Calculated properties

## Sr3Sn2O7 (No. 139)
PBEsol results
volume of the unit cell: 341.1 Å³
number of formula units Z: 2